With r²SCAN, we obtain for the magnesium rhodium hydride Mg2RhH2 (I4/mmm) a volume of 11.5 Å³/atom.

Calculations on intermetallic Na2SrPb (Pnma) with r²SCAN yield a volume of 34.0 Å³/atom.